First-principles data

alpha-GeS
functional: r²SCAN + spin-orbit coupling
undoped conductivity over relaxation time (600 K): 2.6e-05 ×10¹⁸ per Ω m s
undoped conductivity over relaxation time (900 K): 0.0040 ×10¹⁸ per Ω m s